crystal & space group & case & functional & remark & result \\
\hline
orthorhombic Ga9La3Zn2 & Immm & - & r2SCAN & - & elastic shear modulus 45 GPa; E-modulus 112 GPa \\
NiCrN2 & I-42d & - & r2SCAN & - & spin polarization P at the Fermi energy -100 % \\
hexagonal Cu2ILa2 & P-6m2 & - & r2SCAN+rVV10 & - & number of 5p electrons per iodine atom in filled states 5.2; centre of gravity of the occupied I 5p states with respect to the Fermi energy -5.08 eV \\
tetragonal CuGa3Sr2Zn4 & P-4m2 & - & r2SCAN & - & EFG tensor eigenvalue Vzz for Sr 1.37 ×10²¹ V/m²; quadrupole asymmetry parameter for strontium 0.77; Sr NQCC (absolute value) 10.1 MHz; highest NQR transition frequency for Sr 1.60 MHz; EFG tensor eigenvalue Vzz for Cu 3.92 ×10²¹ V/m²; quadrupole asymmetry parameter for copper 0.00 \\
monoclinic FeFrI3 & C2/c & - & HSE06 & - & max abs(m) in Fe atomic spheres 3.64 μB \\
AgCu2SiS4 & I-42m & - & r2SCAN & - & absorptive part of the interband relative permittivity at 3 eV 0.27; absorptive part of the interband relative permittivity at 5 eV 8.7 \\
hexagonal In2Nb3S2Se4 & P-6m2 & - & r2SCAN+rVV10 & - & monolayer thickness t (top to bottom atomic plane) 19.73 angstrom; lattice strain on going from bulk to free-standing monolayer 0.0 %; layer-to-layer distance in the crystal 23.38 angstrom; distance of closest approach between atoms of different layers 3.64 angstrom \\
Nb2Te & P4/nmm & - & r2SCAN+D3(BJ)-ATM & - & calculated E_gap 0.00 eV \\
orthorhombic AuLaO2 & Immm & temp. 300 K & r2SCAN & - & lattice thermal conductivity along the a axis 8.3 W/m·K; κL along b 7.2 W/m·K; lattice thermal conductivity along the c axis 14 W/m·K \\
TeO2(110) with a Si(111) overlayer & - & - & r2SCAN+rVV10 & - & shortest interatomic distance across the interface 1.67 angstrom \\
BaTbAgTe3 & Cmcm & - & r2SCAN+rVV10 & - & electron band mass 0.56 m_0 \\
DyTl3 & Pm-3m & - & r2SCAN & - & DOS at the Fermi level (SOC included) 0.55 per eV per atom \\
La8ZnIn3 & Cmc21 & - & r2SCAN & - & EFG tensor eigenvalue Vzz for Zn 2.36 ×10²¹ V/m²; quadrupole asymmetry parameter for zinc 0.02; Zn NQCC (absolute value) 6.97 MHz; highest NQR transition frequency for Zn 2.09 MHz \\
hexagonal BaGe2YZn2 & P6_3/mmc & - & r2SCAN & - & light transmittance τv of a 10 nm layer 33 %; spectral width of the indefinite-permittivity range 0.07 eV; average interband contribution to Im(ε) in the 800–2500 nm range 9.1 \\
monoclinic Cl5NaTc & C2/c & - & r2SCAN+rVV10 & - & ΔEf -1.34 eV/atom \\
Cs4Sn3PbSb4 & P3m1 & - & SevenNet-0 (machine-learned potential) & - & atomic volume 43.5 Å³/atom \\
GaB2P3 & P3m1 & at 8 GPa & PBEsol & - & minimum optical phonon frequency ω_min at the Γ point (imaginary modes negative) 95.44 cm^-1 \\
orthorhombic AlHf3Ir2NiZn2 & Amm2 & - & r2SCAN & - & average interband contribution to Im(ε) in the 800–2500 nm range 44 \\
LiGe2H3O5 & P1 & - & PBEsol & - & ΔEf -1.28 eV/atom \\
tetragonal Au2BaMgSn & I-4m2 & - & PBEsol & - & bulk modulus B0 64 GPa \\
rhombohedral Ga3InLa4 & R-3m & (11-20) slab, t_film = 10.6 Å & HSE12s & doubtful: the cells may differ in a second way, such as a distortion that only some of them made, so their differences needn't come from the stated change & electron work function 2.88 eV \\
IrP2 & P21/c & at 600 K & r2SCAN & - & upper cut-off frequency enclosing 50% of the integrated spectral thermal conductivity κ(ω) for 100 nm grains 102 cm^-1; upper cut-off frequency enclosing 90% of the integrated spectral thermal conductivity κ(ω) for 100 nm grains 172 cm^-1 \\
Ag3PS4 & P-43n & - & r2SCAN & has imaginary modes; without LO-TO splitting & ω_max(Γ) 526 cm^-1 \\
1L-WS2 on a 1T-TaS2 electrode & - & - & r2SCAN+rVV10 & - & unrelaxed W_sep 0.307 J/m^2; interface distance d 3.268 angstrom; work function Φ of the contact 5.197 eV \\